Mg2Co3Ga5 (C2/c) by DFT (r2SCAN) → Mg-site V_zz 1.69 ×10²¹ V/m², quadrupole asymmetry parameter for magnesium 0.29, size of the Mg NMR quadrupolar coupling C_Q 8.13 MHz, highest NQR transition frequency for Mg 2.40 MHz
half-Heusler DyNiSb, electrons by hybrid DFT (HSE06) → max. power factor/τ (T = 300 K) 21 ×10¹⁰ W/(m K² s), max. power factor/τ (T = 600 K) 53 ×10¹⁰ W/(m K² s), max. power factor/τ (T = 900 K) 89 ×10¹⁰ W/(m K² s)